DFT results

When VRu2 (Immm, orthorhombic) is calculated with WC, the lowest optical phonon at the zone centre (negative if imaginary) is 76.75 cm⁻¹.
We ran r2SCAN on the (001) PbHf4Zr3O16 surface (P1, triclinic) and found that its surface energy is 1.37 J/m².
We ran HSE06 on PuPd2Si2 (I4/mmm) (+0.8% biaxial strain in the (110) plane) and found that its net magnetic moment is 0.00 μB per atom.
We ran r²SCAN with HSE06 band edges on Se vacancy in CuAlSeS (I212121) and found that its transition level above valence band (+2/0) is 0.56 eV, its transition level below conduction band (+2/0) is 2.06 eV, its transition level above valence band (0/-1) is 1.86 eV, its transition level below conduction band (0/-1) is 0.77 eV, its transition level above valence band (-1/-2) is 2.52 eV and its transition level below conduction band (-1/-2) is 0.10 eV.
We ran r2SCAN on aluminum vanadate (C2/m, monoclinic) and found that its lowest optical phonon at the zone centre (negative if imaginary) is 101.3 cm⁻¹, its mean electronic relative permittivity is 3.853 and its long-wavelength refractive index (mean over directions) is 1.963.
When La6BiAs2Se3 (C2/m, monoclinic) is calculated with r²SCAN+rVV10, the band centre from the Fermi level (filled shells, Bi 6p) is -2.25 eV, the electrons per atom (filled shells, As 4s) is 1.5, the band centre from the Fermi level (filled shells, As 4s) is -10.59 eV, the electrons per atom (filled shells, As 4p) is 3.8, the band centre from the Fermi level (filled shells, As 4p) is -2.63 eV and the electrons per atom (filled shells, Se 4p) is 4.5.
When Cu2CoSiS4 (I-42m) is calculated with r2SCAN, the net magnetic moment is 0.00 μB per atom.
We ran r2SCAN on Sc2CoZnC (P4/mmm) and found that its unscreened plasma energy of free electrons is 3.26 eV, its least unscreened plasma energy over polarisations is 3.10 eV, its lowest plasmon is 14.72 eV, its sunlight absorbed by an opaque piece is 49 %, its daylight through a 10 nm film is 29 % and its width of hyperbolic range is 0.00 eV.
When LiErSn (P6_3mc, hexagonal) is calculated with r2SCAN, the shear modulus is 47.8 GPa, the Young's modulus is 113 GPa, the Poisson ratio is 0.18, the density is 7.21 g/cm³, the hydrostatic bulk modulus is 59.0 GPa and the universal anisotropy index is 0.09.
We ran r2SCAN on Li3Rh2Al4 (P-3m1, trigonal) and found that its formation energy is -0.64 eV per atom.
We ran LDA on Pb2Ti4O9F2 (C2/m, monoclinic) and found that its hole mass (harmonic mean over directions) is 2.229 m_e.
We ran r2SCAN on Y8Zn2In (C2/m, monoclinic) and found that its interband ε2 (3 eV) is 11 and its interband ε2 (5 eV) is 5.1.
We ran r2SCAN on SrTa4O6 (P4/mmm, tetragonal) and found that its formation energy is -2.65 eV per atom.
We ran SevenNet-l3i5 (machine-learned potential) on Nb3As2 (P4/m, tetragonal) and found that its lowest optical phonon at the zone centre (negative if imaginary) is 53.87 cm⁻¹.
When Fe6Ni5Zn (Cmmm, orthorhombic) is calculated with r2SCAN, the computed band gap is 0.00 eV.
We ran r2SCAN on LuPtAs (P63/mmc) (remark: metallic, and in good metals electrons carry most of the heat) and found that its bulk over shear modulus is 2.90, its longitudinal sound speed is 3.82 km/s, its transverse sound speed is 1.86 km/s, its mean sound speed is 2.09 km/s, its Debye temperature is 232 K and its minimum lattice thermal conductivity is 0.58 W/(m K).
When Cs2KSb2Cl9 (P-3m1, trigonal) is calculated with HSE06, the computed band gap is 2.91 eV.
When negative charge carriers (e⁻) in Mg2Ge2As3P (C2, monoclinic) is calculated with HSE06 + SOC, the highest power factor over relaxation time (with a coefficient of at least 100 microvolt per K, 300 K) is 22 ×10¹⁰ W/(m K² s).
When TaZr2Mn (Immm, orthorhombic) (fixed TaNb2Mn cell) is calculated with r2SCAN, the lowest optical phonon at the zone centre (negative if imaginary) is 109.4 cm⁻¹.
When Na2SnTeO6 (P-31c) is calculated with r2SCAN, the computed least direct gap is 3.29 eV and the computed band gap with spin-orbit coupling is 3.21 eV.
We ran r2SCAN on Fe4RhPt (Cmmm, orthorhombic) and found that its bulk modulus is 201 GPa.
We ran HSE06 + SOC on holes in the valence band of barium trisulfide (P2_12_12, orthorhombic) and found that its highest power factor over relaxation time (300 K) is 13 ×10¹⁰ W/(m K² s), its highest power factor over relaxation time (600 K) is 21 ×10¹⁰ W/(m K² s) and its highest power factor over relaxation time (900 K) is 21 ×10¹⁰ W/(m K² s).
We ran r²SCAN+U on a statistically disordered mixed crystal of Ni0.75Fe0.25CO3 (R-3c, rhombohedral) and found that its mixing energy is 1.9 meV/atom, its interaction parameter is 0.050 eV per shared site, its net spin moment is 0.00 μB/atom, its density is 4.26 g/cm³ and its volume above Vegard's law is 0.0 %.
We ran r²SCAN+U shifted to the HSE06 gap on FeNbF6 (P-1) and found that its refractive index at 589 nm (along a) is 1.60, its refractive index at 589 nm (nearly perpendicular to the ac plane) is 1.62 and its refractive index at 589 nm (at 29° from c) is 1.67.
We ran r2SCAN on PbIn2S4 (Pnma, orthorhombic) and found that its static dielectric constant is 50.8.
We ran r²SCAN with HSE06 band edges on a Pt interstitial (Pt_i) in Na2PtH6 (Fm-3m, cubic) (Δμ from equilibrium with the host's decomposition products) and found that its formation energy with Fermi level at valence band top (charge -2) is 10.19 eV.
When C6H5N3O4 (P-1) is calculated with r²SCAN+rVV10, the formation energy is -0.10 eV per atom.
When ZrGe2O6 (P-31m, trigonal) (temperature: 300 K) is calculated with r2SCAN, the cubic forces at classical thermal displacements percent of harmonic is 12, the four phonon percent of heat carrying phonons scattering is 2 and the tunnelling percent of conductivity is 3.
When SnNbO4 (Cm, monoclinic) is calculated with r2SCAN, the density is 5.76 g/cm³, the energy above competing phases is 103 meV/atom and the cohesive energy is 5.81 eV/atom.
When holes in BaTa2N4 (Cc) is calculated with HSE06 + SOC, the Seebeck coefficient at 600 K (doping 1e+18 per cm³) is 739 μV/K, the Seebeck coefficient at 600 K (doping 1e+19 per cm³) is 541 μV/K, the Seebeck coefficient at 600 K (doping 1e+20 per cm³) is 344 μV/K and the Seebeck coefficient at 600 K (doping 1e+21 per cm³) is 154 μV/K.
When Sr2Ir2Sn (C2/c, monoclinic) is calculated with r²SCAN+rVV10, the formation energy is -0.53 eV per atom.
We ran r2SCAN on the (001) Ag2MgF8 surface (P2_1/c, monoclinic) (F (out of AgF) termination above F, Ag (out of AgF), F, F, Mg, F, F, AgF, F, F, AgF and F, from the bulk band edges) and found that its surface ionization energy is 9.80 eV.